DFT results

| formula | space group | functional | result |
|---|---|---|---|
| Mn3Si | Pm-3m | r²SCAN | volume of the unit cell 49.20 Å³; number of atoms in the cell 4 |
| Ba2Ga3Si | P-6m2, hexagonal | r²SCAN | volume of the unit cell (Z = 1) 167.0 Å³ |
| Al3GaO6 | R3 | PET-OMAD-S (machine-learned potential) | volume of the unit cell (hexagonal axes) 265.4 Å³; number of atoms in the cell 30 |
| rhombohedral Sb | - | RPBE | volume of the unit cell (hexagonal axes, 6 atoms) 200.6 Å³; volume per atom 33.43 Å³ |
| InAl5As3P3 | P3m1 | r²SCAN50 | volume of the unit cell (12 atoms) 262.2 Å³ |
| β-SrSi2 | I41/amd, tetragonal | PET-OMAD-S (machine-learned potential) | volume of the unit cell 264.3 Å³; number of formula units Z 4; volume per atom 22.02 Å³ |
| euclase (BeAlSiO4(OH)) | - | r²SCAN0 | volume of the unit cell 306.7 Å³; number of atoms in the cell 36 |
| Al2CTe | I-42d | PET-OMAD-S (machine-learned potential) | volume of the unit cell 296.5 Å³; number of atoms in the cell 16 |
| rock-salt CdTe | - | r²SCAN | volume of the unit cell (Z = 4) 225.8 Å³ |
| RhBiS | P213, cubic | HSE | volume of the unit cell 230.9 Å³; number of formula units Z 4 |
| RbMgAs | P4/nmm, tetragonal | r²SCAN+rVV10 | volume of the unit cell 168.8 Å³; number of atoms in the cell 6; volume per atom 28.13 Å³ |
| Nb2PdSi2 | Immm, orthorhombic | r²SCAN | volume of the unit cell 152.1 Å³; number of atoms in the cell 10 |
| AlP | I-4m2 | PET-OMAD-S (machine-learned potential) | volume of the unit cell 81.86 Å³; number of formula units Z 2; volume per atom 20.47 Å³ |
| Pt2Si | I4/mmm, tetragonal | r²SCAN+rVV10 | volume of the unit cell 91.80 Å³; number of atoms in the cell 6; volume per atom 15.30 Å³ |
| ordered TiSe1.75Te0.25 | P3m1, trigonal | rVV10 | volume of the unit cell 278.0 Å³; number of atoms in the cell 12 |
| TaNbB2 | Cc, monoclinic | GGA-PBEsol | volume of the unit cell 356.6 Å³; number of formula units Z 8 |
| MgHg3Zn2O6 | P3m1 | vdW-DF-cx | volume of the unit cell (Z = 1) 174.0 Å³ |
| ordered Ge0.5Si0.5O2 | I41md, tetragonal | GGA-PBEsol | volume of the unit cell 207.2 Å³; number of atoms in the cell 24 |
| InGaNAs | R3m | GGA-PBEsol | volume of the unit cell (hexagonal axes, 12 atoms) 188.0 Å³ |
| RuOsSi4 | Cmce, orthorhombic | r²SCAN | volume of the unit cell (Z = 8) 672.5 Å³ |
| GdF3 | P63/mmc, hexagonal | MACE-MPA-0 (machine-learned potential) | volume of the unit cell (Z = 2) 99.52 Å³ |
| ordered Cs0.5Na0.5Fe2As2 | P4/mmm, tetragonal | r²SCAN | volume of the unit cell 218.1 Å³; number of atoms in the cell 10 |
| RbMn2Cl5 | P6/mmm | r²SCAN+U | volume of the unit cell (8 atoms) 301.2 Å³ |
| SrLa2Al2O7 | I4mm, tetragonal | r²SCAN | volume of the unit cell 286.1 Å³; number of formula units Z 2 |